Calculated properties

According to PBEsol, WO3 (space group Pbcm) has a cell volume V of 222.7 Å³ and a number of atoms in the cell of 16.
According to HSE06, Ni3CoW3NbGe4 (space group Pm, no. 6) has a cell volume V of 161.4 Å³ and a number of formula units Z of 1.
According to LDA, NbS2H (space group R3m, no. 160) has a cell volume V (hexagonal axes, 12 atoms) of 170.8 Å³.
At the r2SCAN level, LiNbO3 (space group Amm2) shows a cell volume V of 127.5 Å³, a number of formula units Z of 2 and a volume per atom of 12.75 Å³.
According to r2SCAN+SOC, ZnPt2Sc3 (space group P4/mmm, no. 123) has a cell volume V (Z = 1) of 107.1 Å³ and a volume per atom of 17.84 Å³.
At the r2SCAN-L level, InB3N2P2 (space group Pm) shows a cell volume V (Z = 1) of 123.3 Å³.
According to PET-MAD-S 1.6 (machine-learned potential), BaSe2 (space group I4/mcm, no. 140) has a cell volume V of 380.3 Å³ and a number of formula units Z of 4.
At the LDA level, TiZrHf2S4Se4 (space group C2/m, no. 12) shows a cell volume V of 512.2 Å³ and a number of formula units Z of 2.
According to r2SCAN, RhCuSr2O6 (space group I4/m, no. 87) has a cell volume V (20 atoms) of 239.2 Å³.
According to PET-OMat-S (machine-learned potential), AlTi5 (space group Cmmm, no. 65) has a cell volume V of 203.5 Å³, a number of formula units Z of 2 and a volume per atom of 16.96 Å³.
According to r2SCAN+rVV10, MgPbF6 (space group R-3, no. 148) has a cell volume V (hexagonal axes, 24 atoms) of 314.4 Å³ and a volume per atom of 13.10 Å³.
According to PBEsol, Cu2NiBa (space group R-3m, no. 166) has a cell volume V (hexagonal axes, Z = 3) of 239.1 Å³.
At the PBEsol level, MoTiLi2O6 (space group R3, no. 146) shows a cell volume V (hexagonal axes, 30 atoms) of 301.0 Å³ and a volume per atom of 10.03 Å³.
At the r2SCAN level, Nb3Cr2N6 (space group P6_3/mcm, no. 193) shows a cell volume V (Z = 2) of 231.0 Å³.
At the r2SCAN level, B1 ZrN shows a cell volume V of 96.45 Å³ and a number of formula units Z of 4.
At the r2SCAN level, Mn2MgLiTe4 (space group I-4, no. 82) shows a cell volume V of 506.1 Å³ and a number of atoms in the cell of 16.